Calculated properties

1. Sc4(SO4)5(S2O3) in P1: r²SCAN total moment μ_tot 0.00 μB per formula unit
2. BaCo3O6 in Cmcm, no. 63: r²SCAN net moment per formula unit 0.00 μB
3. murchisite (Cr5S6) in P-31c, no. 163: r²SCAN magnetic moment 3.40 μB/formula unit
4. TaVSi in P-62m, no. 189: r²SCAN total magnetic moment 1.24 μB per formula unit
5. Pt2SnS6 in P-31m, no. 162: r2SCAN+rVV10 net moment per formula unit 0.00 μB
6. TbDyTe2 in R-3m, no. 166: r²SCAN (remark: 4f moments left out) magnetic moment 0.00 μB/formula unit
7. BiMgTiO5 in P2_1/c, no. 14: r²SCAN net moment 0.00 μB/formula unit
8. CsGaCl4 in I41/amd: PBE total spin moment 0.00 μB per formula unit
9. TiAl2NbCo8 in P3m1, no. 156: r²SCAN (remark: doubtful; another spin order may be lower) total magnetic moment 10.61 μB/formula unit
10. MnFe2Sn3 in Cmmm, no. 65: r²SCAN magnetic moment 7.6 μB/formula unit
11. Li3V3NbO8 in C2/m: PBE (remark: another spin order may be lower) net magnetic moment 1.88 μB/formula unit
12. InAl2Sb3 in C222, no. 21: r2SCAN+rVV10 total spin moment 0.00 μB per formula unit
13. MgIrPdAl in F-43m, no. 216: PBE magnetic moment 0.00 μB per formula unit
14. Ba2AuAsF2 in P6_3/mmc, no. 194: HSE06 total moment μ_tot 0.00 μB per formula unit
15. BaCu3As2 in C2/m: r²SCAN net moment per formula unit 0.00 μB
16. MoGaO3 in P2_1/m, no. 11: PBEsol (remark: not the ground state) magnetic moment per formula unit 2.99 μB